DFT results

Crystal; Symmetry; System; Functional; Acceptor level (0/-) above E_v [eV]; Acceptor level (0/-) below E_c [eV]
TlLiS; P4/nmm, No. 129; Li vacancy defect (VLi); HSE06; 0.00; 1.51